Simulation summary

Formula; Symmetry; Case; Theory; Electronic specific heat coefficient C_el/T [mJ/(mol K²)]
orthorhombic VSnGe₂; Pmc2₁; at the lattice parameters of SnSiGe₂; PBEsol+DMFT; 17.932
cubic NiSeS; P2₁3; (001)-oriented surface, 8.5-Å-thick slab; PBEsol+DMFT; 10.017
tetragonal Pt₅TiP; P4/mmm; +1% equibiaxial strain in (001); PBEsol+DMFT; 12.383
trigonal Rh₇Cu₅; P3m1; -; PBEsol+DMFT; 45.23
tetragonal Pt₂RhSc; P4/mmm; uniaxially strained by -2% along [100]; PBEsol+DMFT; 8.024
monoclinic W₂NbCN₂; Cm; -; PBEsol+DMFT; 5.172
Fe2Sb3; R-3c; +1.5% biaxial strain in the (0001) plane, other dimensions held; PBEsol+DMFT; 18.220
tetragonal CuNiIr; I4mm; at 7.5 gigapascals; PBEsol+DMFT; 11.034
tetragonal Nb₄TaCN₄; I4mm; (110)-oriented surface, 6.6-Å-thick slab; PBEsol+DMFT; 11.66
trigonal Ni₄PdCo; P3m1; -; PBEsol+DMFT; 103.98
monoclinic PtCoSe₄; C2/m; 2D sheet, 1-layer-thick film; PBEsol+DMFT; 8.070
monoclinic AuCuPd₆; P2/m; -; PBEsol+DMFT; 34.000